First-principles data

formula; symmetry; system; method; E_strained − E_unstrained [meV per atom]; average of the two in-plane principal stresses (tension taken as positive) [GPa]
Rb4SeTe; R-3m; -3.6% biaxial strain in the (11-20) plane, other dimensions held; LDA; 14.98; -1.665